First-principles data

GaTeSe2 [Pm] by HSE06 hybrid DFT -> calculated smallest direct gap 1.30 eV, bandgap calculated with spin–orbit coupling (SOC) 1.25 eV, calculated lowest direct energy gap with spin–orbit effects 1.25 eV
Na5PS4F2 [Amm2] by HSE06 hybrid DFT -> calculated smallest direct gap 3.77 eV, bandgap calculated with spin–orbit coupling (SOC) 3.68 eV
MgCdSe2 [P-4m2] by HSE06 hybrid DFT -> calculated smallest direct gap 2.49 eV, bandgap calculated with spin–orbit coupling (SOC) 2.36 eV
Li4GaTaO6 [C2] by HSE06 hybrid DFT -> calculated smallest direct gap 5.93 eV, bandgap calculated with spin–orbit coupling (SOC) 5.78 eV, calculated lowest direct energy gap with spin–orbit effects 5.88 eV
K2PbCl2F2 [I4/mmm] by HSE06 hybrid DFT -> calculated smallest direct gap 4.37 eV, bandgap calculated with spin–orbit coupling (SOC) 3.44 eV, calculated lowest direct energy gap with spin–orbit effects 3.44 eV
YP3O9 [P21/m] by HSE06 hybrid DFT -> calculated smallest direct gap 7.79 eV, bandgap calculated with spin–orbit coupling (SOC) 7.79 eV
C38H36 [P-1] by HSE06 hybrid DFT -> calculated smallest direct gap 1.89 eV, bandgap calculated with spin–orbit coupling (SOC) 1.70 eV
half-Heusler TaCoSn by HSE06 hybrid DFT -> calculated smallest direct gap 1.97 eV, bandgap calculated with spin–orbit coupling (SOC) 1.43 eV, calculated lowest direct energy gap with spin–orbit effects 1.68 eV
BaFe4Ti2O11 [C2/c] by r2SCAN+U -> calculated smallest direct gap 2.09 eV
Cs3MnBr5 [I4/mcm] by r2SCAN+U+rVV10 -> calculated smallest direct gap 4.26 eV
Cu4MgNb2Te8 [I-4m2] by HSE06 hybrid DFT -> calculated smallest direct gap 1.50 eV
C18H6F10 [P-1] by r2SCAN+rVV10 -> calculated smallest direct gap 1.79 eV
Zn2Fe3CrO8 [R-3m] by r2SCAN+U -> calculated smallest direct gap 1.98 eV
Bi4Ge3O12 [I-43d], based on the r2SCAN crystal structure by r2SCANh -> calculated smallest direct gap 4.94 eV [expt.: band gap = 4.1 eV (eulytite, 298 K, approximate)]
CsCu2AuS2 [C2/m] by HSE06 hybrid DFT -> calculated smallest direct gap 2.86 eV, bandgap calculated with spin–orbit coupling (SOC) 2.23 eV, calculated lowest direct energy gap with spin–orbit effects 2.74 eV
Rb(UO2)2(C2O4)2(OH)·2H2O [P21/m] by r2SCAN+U -> calculated smallest direct gap 2.91 eV, bandgap calculated with spin–orbit coupling (SOC) 2.52 eV, calculated lowest direct energy gap with spin–orbit effects 2.52 eV
chalcopyrite AgGaSe2 [I-42d] by HSE06 hybrid DFT -> calculated smallest direct gap 1.40 eV, bandgap calculated with spin–orbit coupling (SOC) 1.36 eV [expt.: band gap = 1.85 eV (chalcopyrite), band gap = 1.83 eV]
Cs2NaNdF6 [Fm-3m] by HSE06 hybrid DFT (remark: 4f levels left out) -> calculated smallest direct gap 9.00 eV
VP3O9 [P212121] by r2SCAN+U -> calculated smallest direct gap 1.71 eV
Dy4Si2O7S3 [I41/amd] by r2SCAN meta-GGA (remark: 4f levels left out) -> calculated smallest direct gap 3.06 eV
jarosite (KFe3(SO4)2(OH)6) by HSE06 hybrid DFT -> calculated smallest direct gap 3.49 eV
RbNa2MnBr6 [P1] by HSE06 hybrid DFT -> calculated smallest direct gap 1.09 eV
C18H26CuN4O4S2 [P-1] by HSE06 hybrid DFT -> calculated smallest direct gap 3.92 eV
BiFeO3 [Pm] by HSE06 hybrid DFT -> calculated smallest direct gap 3.50 eV, density ρ 7.62 g cm⁻³, formation energy ΔE_cp relative to the most competing phases 15 meV atom⁻¹ [expt.: BiFeO3 (R3c): density = 8.4 g/cm³]